Calculated properties

formula  symmetry  functional  result
cadmium titanium oxide  Pmc2_1  r2SCAN meta-GGA  Fröhlich electron-phonon coupling parameter for holes 3.91; hole polaron binding energy 313 meV; polaron mass for holes 8.6 m₀; average ħω_LO 76 meV
Re2O13S2  Pba2  r2SCAN+rVV10 and r2SCAN  Fröhlich electron-phonon coupling parameter for holes 8.84; average ħω_LO 59 meV
CaP2  P2_1/c  r2SCAN meta-GGA  Fröhlich electron-phonon coupling parameter for holes 1.06; hole polaron binding energy 28 meV; polaron mass for holes 0.90 m₀; average ħω_LO 26 meV
Ba3BiO3Cl3  Pnma  r2SCAN+rVV10 and r2SCAN  Fröhlich electron-phonon coupling parameter for holes 17.9; average ħω_LO 34 meV